We ran r2SCAN+U on Mn₄Cu₃SrO₁₂ (Im-3) (for T = 300 K) and found that its median mean free path of heat-carrying phonons is 84 nm, its median group velocity vg of the heat carriers is 4.2 km s⁻¹ and its thermal-conductivity-weighted median phonon lifetime is 18 ps.
When a substitutional O impurity at the As site in ordered CdGeAs₁.₅P₀.₅ (C2) (4c site (0.25, 0.26, 0.72)) is calculated with r2SCAN+rVV10 with HSE06 band edges (remark: further charges may be stable), the transition level ε(+1/−1) measured from the VBM is 0.39 eV and the transition level ε(+1/−1) measured down from the CBM is 0.42 eV.
We ran r²SCAN on Sc2CuAg3 (P4mm) and found that its average Bader charge of Sc is 1.57 e, its average Bader charge of Cu is -0.68 e and its average Bader charge of Ag is -0.82 e.
When the 193Ir Mössbauer spectrum of Y2NiIr (P21/m) is calculated with r²SCAN, the Ir isomer shift δ (vs. Ir metal) is 2.43 mm/s.
We ran r2SCAN+SOC on zinc-blende CdS (F-43m) and found that its Seebeck coefficient S (undoped, DOS scattering, 900 K) is -829 μV K⁻¹.
We ran r2SCAN+U on Cu₃CoP₄O₁₆ (Pm) and found that its 2p orbital population per O atom (occupied states) is 5.0 and its normalized first moment of the occupied O 2p projected density of states about the VBM is -3.31 eV.
When NaGaO₂ (sodium gallate) (P6₃/mmc) is calculated with GGA-PBEsol, the ρ_calc is 4.189 g/cm^3, the average nearest-neighbor distance is 2.042 Å, the cell length a is 3.027 Å, the c is 12.46 Å and the average distance from the Na site to its 2 nearest neighbors is 2.096 Å. Experiment gives NaGaO2 (β-NaFeO2 type, Pna21) a density of 3.91 g/cm³.
When GaNbO₄ (gallium niobate) (I-4m2) is calculated with PET-OMat-S+D3(BJ) (machine-learned potential), the frequency of the lowest Γ-point optical mode (negative values denote imaginary frequencies) is 124.7 1/cm, the average lattice thermal conductivity at room temperature is 4.938 W/(m·K), the in-plane (⊥ c) lattice thermal conductivity at room temperature is 6.473 W/(m·K), the κL along the c axis at room temperature is 1.868 W/(m·K) and the lattice thermal conductivity (κxx + κyy + κzz)/3 at room temperature with one isotope per element is 4.942 W/(m·K).
When Si on Hf's site next to Sr on Hf's site in monoclinic HfO2 (P21/c) is calculated with HSE (remark: some electrons of Si_Hf–Sr_Hf(-4) may be the host's own), the metastable transition level ε(−3/−4) measured from the VBM is 5.40 eV and the metastable transition level ε(−3/−4) measured down from the CBM is 0.28 eV.
When MnPS₄ (P-1) is calculated with r2SCAN+rVV10, the in-plane electron mass is 0.79 m_0, the electron DOS mass mde is 1.3 m_0, the effective conduction band density of states (300 K) is 3.7e+19 cm^-3, the splitting between the lowest CB and the next like-spin CB is 0.32 eV, the hole mass is 2.9 m_0 and the hole effective mass parallel to the layers is 2.2 m_0.
When Nb₅B₂P (I4/mcm) is calculated with r²SCAN, the ρλ figure of merit along the worst transport axis is 26.1 ×10⁻¹⁶ Ω m².
When the CuPd (110)/V-terminated VB₂ (0001) interface is calculated with r2SCAN+rVV10, the work of separation (WoS) is 4.56 J m-2, the work of adhesion (limited to the metal's work of cohesion) is 3.90 J m-2, the angle of contact is 0 deg and the interfacial separation is 2.08 Å.
When Rh₂AlO₆ (P4₂/mnm) is calculated with HSE, the maximum absolute local magnetic moment on Rh (atomic-sphere integration) is 0.66 μ_B and the maximum absolute local magnetic moment on O (atomic-sphere integration) is 0.25 μ_B.
We ran r2SCAN+rVV10 with HSE06 band edges on Pt on Mo's site in 2H-MoS2 (P63/mmc) (in the growth that favours it most) and found that its formation energy (charge +2, Fermi level at VBM) is 3.65 eV, its formation energy (charge +1, Fermi level at VBM) is 3.24 eV, its formation energy (charge 0, Fermi level at VBM) is 3.38 eV, its formation energy (charge -1, Fermi level at VBM) is 4.10 eV and its formation energy (charge -2, Fermi level at VBM) is 5.44 eV.
We ran r²SCAN on MnPd6Sb2 (C2/m) and found that its largest magnetic moment from the spin density integrated over an atomic sphere is 4.16 μ_B.
When Sn₃AgSe₄ (Cmmm) is calculated with r2SCAN+rVV10, the interband ε2 averaged over 800–2500 nm is 13.
We ran GGA-PBEsol on TiScN (P-6m2) and found that its bulk modulus K is 133 GPa.
We ran r²SCAN on PtLa₃ (Cmcm) and found that its first-neighbor distance r(La–Pt) is 2.98 Å.
We ran HSE06+SOC on a Ga₀.₁₈₇₅Al₀.₈₁₂₅As/Ga₀.₈₇₅Al₀.₁₂₅As heterostructure on GaAs(001) and found that its conduction band offset Ec(Al₀.₁₂₅Ga₀.₈₇₅As) − Ec(Al₀.₈₁₂₅Ga₀.₁₈₇₅As) is -0.126 eV, its valence band offset Ev(Al₀.₈₁₂₅Ga₀.₁₈₇₅As) − Ev(Al₀.₁₂₅Ga₀.₈₇₅As) is -0.402 eV, its calculated bandgap of Ga0.1875Al0.8125As is 1.97 eV and its calculated bandgap of Ga0.875Al0.125As is 1.44 eV.
We ran r2SCAN+rVV10 on Fm-3m Ag(111) on F-43m ZnS(111)B, fit 2 (remark: this method failed a lab check: work of separation) and found that its work of interfacial separation is 0.919 J m-2.
We ran r2SCAN+SOC on electrons in the conduction band of Zn₃ScP₃ (P6₃/mmc) (remark: The undoped crystal's own electrons and holes change the coefficient by 10 μV/K or more up to 10¹⁸ per cm³ at 300 K, up to 10¹⁹ at 600 K and up to 10²⁰ at 900 K, and the second set's often at heavier doping and lower temperature too. Those values, of which some even have their sign reversed, hang on the gap, and on giving electrons and holes the same relaxation time. r2SCAN usually makes a gap too narrow) and found that its thermopower at 600 K for a doping level of 1e+19 cm⁻³ is -246 μV K⁻¹, its thermopower at 600 K for a doping level of 1e+20 cm⁻³ is -309 μV K⁻¹ and its thermopower at 600 K for a doping level of 1e+21 cm⁻³ is -119 μV K⁻¹.
When NaSnHPO₄F (Pnma) is calculated with r2SCAN+rVV10, the first-order pressure coefficient of the electronic gap is -48.6 meV/GPa, the calculated hydrostatic deformation potential of the gap (dE_g/dlnV) is 1.84 eV, the calculated change in the smallest direct energy gap per unit volumetric strain is 0.34 eV and the bulk modulus is 37.8 GPa.
We ran r²SCAN on Cs3TlMo2O8 (P-3m1) and found that its formation enthalpy is -2.1 eV atom⁻¹.
We ran r2SCAN+U+rVV10 on TlMo2O2Cl7 (P-1) and found that its largest magnetic moment from the spin density integrated over an atomic sphere is 0.40 μ_B.